DFT results

With HSE06, we obtain for FePd2Ni (space group P4/mmm) (remark: doubtful: it includes the strain energy of another functional's geometry) an energy of mixing from Ni3Fe and Pd3Fe in the Pm-3m structure of 9.959 meV/atom.